Simulation summary

Q: What does r2SCAN+rVV10 give for α-Sr3(PO4)2 (R-3m)?
A: The unit cell volume (hexagonal axes) is 491.8 Å³, the number of atoms in the cell is 39 and the volume per atom is 12.61 Å³.

Task: estimate the r²SCAN result for Y4MgSe5 (I4/m).
Answer: unit cell volume (20 atoms) 466.6 Å³ and volume per atom 23.33 Å³